r2SCAN meta-GGA run on monoclinic Ca₃PdZn₃ (C2/m, no. 12) finished: NN Zn–Zn separation = 2.53 Å, d_NN(Pd–Zn) = 2.56 Å, d_NN(Ca–Zn) = 3.05 Å
r2SCAN+U run on orthorhombic FeTiO₃ (Cmcm, no. 63) finished: electron effective mass = 2.50 m_0